In3Ga2P2As3 (space group Imm2) | PET-OMat-S (machine-learned potential) | modulus of rigidity (Hill average): 31.88 GPa | modulus of elasticity (Hill average): 80.43 GPa | Hill-averaged Poisson ratio: 0.261 | calculated Vickers hardness (empirical relation): 4.814 GPa | polycrystalline longitudinal sound velocity: 4.476 km s⁻¹ | polycrystalline shear wave velocity: 2.544 km s⁻¹